Ho on Mg's site in CsMgH3 (R-3m) (site 6c at 0 0 0.38, in equilibrium with the phases into which the crystal would decompose) was studied in r2SCAN with HSE06 band edges (remark: further charges may be stable), where its defect formation energy ΔHD,q (q = +1, EF = EV) equals -1.07 eV. A C dopant on a P site in CuPt-ordered In0.5Ga0.5P (R3m) (3a site, fractional coordinates 0, 0, 0.62, growth limit where the defect forms most readily) was studied in r2SCAN with HSE06 band edges, where its defect formation energy ΔHD,q (q = 0, EF = EV) equals 2.43 eV and its defect formation energy ΔHD,q (q = -1, EF = EV) equals 2.47 eV. Within r2SCAN+rVV10 with HSE06 band edges, a Sn dopant on an In site in Ag2In2SeS3 (C2) (in the growth regime where the defect forms most readily) (remark: further charges may be stable) is found to have a defect formation energy ΔHD,q (q = +1, EF = EV) of -0.37 eV and a defect formation energy ΔHD,q (q = -1, EF = EV) of 2.44 eV. Interstitial Cu in BiI3 (P-31m) (in the growth that favours it most) was studied in r2SCAN+rVV10 with HSE06 band edges, where its defect formation energy ΔHD,q (q = +3, EF = EV) equals -1.17 eV, its defect formation energy ΔHD,q (q = +2, EF = EV) equals -1.24 eV, its defect formation energy ΔHD,q (q = +1, EF = EV) equals -0.67 eV, its defect formation energy ΔHD,q (q = 0, EF = EV) equals 1.65 eV and its defect formation energy ΔHD,q (q = -1, EF = EV) equals 4.21 eV. Tb on Ca's site in KCa4(BO3)3 (Ama2) (site 4a at 0 0 0.47, in the growth that favours it most) was studied in r2SCAN with HSE06 band edges, where its defect formation energy ΔHD,q (q = +1, EF = EV) equals -3.90 eV and its defect formation energy ΔHD,q (q = -1, EF = EV) equals 7.35 eV. A F dopant on an O site in SrTiO3 (Imma) (Wyckoff site 8g, x = 0.25, y = 0.51, z = 0.25, growth conditions minimizing the defect's E_form) was studied in r2SCAN with HSE06 band edges (remark: By its imaginary polar vibration the perfect crystal would distort at 0 K, and these numbers are for the undistorted form), where its defect formation energy ΔHD,q (q = +1, EF = EV) equals -3.24 eV and its defect formation energy ΔHD,q (q = 0, EF = EV) equals 0.14 eV. A N dopant on an O site in LaPdSbO6 (P312) (in equilibrium with the competing phases the host would decompose into) was studied in r2SCAN with HSE06 band edges, where its defect formation energy ΔHD,q (q = 0, EF = EV) equals 4.50 eV and its defect formation energy ΔHD,q (q = -1, EF = EV) equals 7.00 eV. Within r2SCAN+rVV10 with HSE06 band edges, an In dopant on a Cd site in ordered Cd0.75Zn0.25Te (I-42m) (4d (0, 0.5, 0.25), growth limit minimizing the defect's ΔHf) is found to have a defect formation energy ΔHD,q (q = +1, EF = EV) of -0.76 eV, a defect formation energy ΔHD,q (q = 0, EF = EV) of 0.93 eV and a defect formation energy ΔHD,q (q = -1, EF = EV) of 2.73 eV.